When (SiO$_2$)$_{0.788}$(Y$_2$O$_3$)$_{0.145}$(Al$_2$O$_3$)$_{0.067}$ glass is calculated with r²SCAN+rVV10 (remark: a learned potential made the glass; this method failed its lab check; its conductivities tend to be low), the κ$_{AF}$ at 300 K is 0.803 W m⁻¹ K⁻¹ and the D$_{th}$ at 300 K is 0.411 mm²/s.

When ZrFePd$_6$ (space group P4/mmm) is calculated with DFT (PBEsol), the electrical resistivity at 300 K is 11.0 micro-ohm cm.

When Mn$_2$VO$_6$ (space group P4$_2$/mnm) is calculated with r²SCAN+U, the shear elastic modulus is 127 GPa, the Young's modulus is 324 GPa, the Poisson ratio (ν) is 0.27, the D$_{calc}$ is 4.99 g cm⁻³, the bulk modulus (K) is 235 GPa and the elastic anisotropy (universal index) is 1.6.

When TlSc3N2 (space group P63/mmc) is calculated with r2SCAN meta-GGA, the unscreened Drude plasma frequency ħω_p is 4.15 eV, the minimum principal-axis bare plasma energy ħω_p,min is 1.07 eV, the lowest plasmon energy is 12.83 eV, the quasi-static Q$_{LSPR}$ (−ε$_1$/ε$_2$) at 633 nm is 0.02, the fraction of incident sunlight absorbed by an opaque specimen is 49 % and the T$_{lum}$ (film thickness 10 nm) is 36 %.